Nb3As (P42/n) | r2SCAN, for the best-conducting or the mean polarisation (remark: above a zero of ε1 at 1.38 eV that is too damped to count) | energy of the lowest plasmon for the best-conducting or the mean polarisation 21.35 eV
tetragonal Mo7Zr (P4/mmm) | r2SCAN, for the best-conducting or the mean polarisation | energy of the lowest plasmon for the best-conducting or the mean polarisation 11.14 eV